First-principles data

| crystal | space group | case | experiment | theory | remark | m_e* [m_0] |
|---|---|---|---|---|---|---|
| BaLa7Mg5Nb3O24 | P1 | - | - | r²SCAN | - | 9.20 |
| PN4H8At | P4/nbm | - | - | r²SCAN+rVV10 | - | 0.38 |
| Mo4 Nd2 O15 | P-1, no. 2 | - | - | r²SCAN | - | 27.00 |
| BaSr2Mg3O6 | C2 | +4.5% shear strain between [100] and [010] | - | EV93 | - | 0.44 |
| Cl5 In1 K4 | C2/m, no. 12 | - | - | r²SCAN+rVV10 | - | 1.90 |
| Cs1 Ge1 Hg1 Se3 | C2/m, no. 12 | - | - | r²SCAN+rVV10 | - | 0.48 |
| Cd1 Pb1 Se2 | Pmc21, no. 26 | - | - | GLLB-SC | - | 0.51 |
| PbCdIn2Cl6 | P4mm | - | - | r²SCAN+rVV10 | - | 0.52 |
| Ba1 O7 Sr1 V2 | C2, no. 5 | - | - | vdW-DF2 | doubtful | 3.32 |
| Br4 Cr1 Li1 | P2/m, no. 10 | atomically thin sheet, 2 layers | - | vdW-DF-C09 | - | 0.99 |
| Au1 C6 Cu2 Na3 | C2/m, no. 12 | - | - | SOGGA11 | - | 0.45 |
| Pb4Hg2SeTe5 | Cm | - | - | PBEsol | doubtful: the gap is so narrow that the bands may be inverted | 0.17 |
| Bi1 Fe1 I1 O6 | P-31c, no. 163 | - | - | r²SCAN | - | 3.90 |
| N8 Si5 Zr1 | R-3m, no. 166 | - | - | r²SCAN | - | 0.51 |
| RbMg4Bi2Sb | P4/mmm | - | - | r²SCAN+rVV10 | - | 0.38 |
| N2 O1 Ti2 | I4/mmm, no. 139 | - | - | r²SCAN | doubtful | 0.32 |
| Rb4 Se1 Te3 | Pm, no. 6 | - | - | r²SCAN | - | 0.95 |
| CrSb(SeO3)4 | P21/c | - | - | r²SCAN+U | - | 1.20 |
| (NH4)2PO2NH2S | P-1 | - | - | r²SCAN+rVV10 | - | 0.47 |
| LiBaP | P63/mmc | - | - | r²SCAN+rVV10 | - | 0.45 |
| Ag2 Cs2 F6 Pb1 | C2/m, no. 12 | - | - | r²SCAN | - | 1.10 |
| NaZrO3 | C2/m | - | - | PBEsol | doubtful | 1.42 |
| MgMnMo2O8 | P2 | -0.5% biaxial strain in the (010) plane | - | r²SCAN | - | 1.38 |
| SiS2 | Fdd2 | - | - | r²SCAN+rVV10, without spin-orbit coupling, over all directions | - | 0.75 |
| Cs4 O7 V2 | C2/m, no. 12 | - | - | r²SCAN | - | 6.70 |
| As3 Ga4 In1 P2 | Imm2, no. 44 | -2% uniaxial strain along [010] | - | PBEsol | - | 0.05 |
| Br1 Cl3 Hg1 Na2 | Amm2, no. 38 | - | - | PBEsol | - | 0.43 |
| Be1 Mg4 S3 Te2 | R3m, no. 160 | - | - | r²SCAN | - | 0.27 |
| C24H16O4 | C2, no. 5 | - | - | r²SCAN+rVV10 | - | 5.80 |
| Rb2NaRhBr6 | P-3m1 | - | - | TASK | doubtful | 1.45 |
| R-niobium(V) oxide | - | -2% biaxial strain in the (010) plane | unstrained Nb2O5 (phase not stated): electron mass 3 m_e (density-of-states) | TASK | - | 0.61 |
| C10H8I2N2Pt | C2/c | at 4 GPa | - | TM | doubtful | 2.50 |